DFT results

According to r2SCAN+rVV10, tetragonal TaNbCo intermetallic [P4/nbm] has a unit cell volume (Z = 8) of 365.5 Å³.
According to PBEsol, HgZnTe2 [P-4m2] has a conventional cell volume (4 atoms) of 124.4 Å³.